| compound | space group | functional | result |
|---|---|---|---|
| KZnGaCl4 | P21/m | r2SCAN+rVV10 | cell volume V (Z = 2) 369.2 Å³; volume per atom 26.37 Å³ |
| Sr2CuO2F2 | Cmce | r2SCAN meta-GGA | cell volume V 397.0 Å³; number of atoms in the cell 28; volume per atom 14.18 Å³ |
| SnGeAs3P | P2, No. 3 | HSE06 hybrid DFT | cell volume V 326.4 Å³; number of formula units Z 2; volume per atom 27.20 Å³ |
| ordered Ga0.25Al0.75P0.75As0.25 | Pmm2, No. 25 | BEEF-vdW | cell volume V (8 atoms) 172.6 Å³; volume per atom 21.57 Å³ |
| Pd3FeCu2 | P4/mmm, No. 123 | r2SCAN meta-GGA | cell volume V (6 atoms) 80.71 Å³ |
| Ta3W2Ni4 | I4/mmm, No. 139 | r2SCAN meta-GGA | cell volume V 254.9 Å³; number of formula units Z 2 |
| CuSiPS | R3m, No. 160 | r2SCAN meta-GGA | cell volume V (hexagonal axes, 12 atoms) 212.4 Å³; volume per atom 17.70 Å³ |
| SnGe2C5 | R3m, No. 160 | DFT (PBEsol) | cell volume V (hexagonal axes, 24 atoms) 278.1 Å³ |
| PbCdSnTe3 | P3m1, No. 156 | vdW-DF3-opt2 | cell volume V (Z = 1) 187.9 Å³ |
| Hf3W2Si3 | P63/mcm, No. 193 | DFT (PBEsol) | cell volume V (Z = 2) 261.3 Å³ |
| Na4NpO5 | I4/m, No. 87 | r2SCAN+U | cell volume V 257.4 Å³; number of formula units Z 2; volume per atom 12.87 Å³ |
| InB3AsSb3 | P3m1, No. 156 | r2SCAN+SOC | cell volume V (Z = 1) 167.9 Å³ |
| ZrNi2Si2 | I4/mmm | TM | cell volume V 134.2 Å³; number of formula units Z 2 |
| Cd4HgTe2Se3 | Cm | Stillinger-Weber (force field) | cell volume V 604.0 Å³; number of formula units Z 2; volume per atom 30.20 Å³ |
| Ga4P3N | P-43m, No. 215 | DFT (PBE) | cell volume V (Z = 1) 146.4 Å³; volume per atom 18.30 Å³ |
| ScGa3N4 | P-6m2, No. 187 | DFT (PBE) | cell volume V 95.86 Å³; number of formula units Z 1 |
| V4Mo2N3 | C2, No. 5 | DFT-LDA | cell volume V 191.5 Å³; number of formula units Z 2; volume per atom 10.64 Å³ |
| KInO2 | P63/mmc | r2SCAN meta-GGA | cell volume V 115.7 Å³; number of formula units Z 2 |
| CrOs3 | Pmmn, No. 59 | HISS | cell volume V 104.3 Å³; number of formula units Z 2 |
| Sr3SSe2 | P-3m1, No. 164 | MACE-MPA-0+D3(BJ) (machine-learned potential) | cell volume V (Z = 1) 173.9 Å³ |
| CsRbRuCl4Br2 | I-4m2, No. 119 | rMS-RPBEl | cell volume V (18 atoms) 676.1 Å³ |
| TiNbCo4Al2 | P-4m2 | PET-OMat-S (machine-learned potential) | cell volume V (Z = 1) 103.4 Å³ |
| NaAg3VTe4 | P-43m | r2SCAN meta-GGA | cell volume V (9 atoms) 284.5 Å³ |
| SrCu3O3 | P6122, No. 178 | r2SCAN meta-GGA | cell volume V 611.5 Å³; number of atoms in the cell 42 |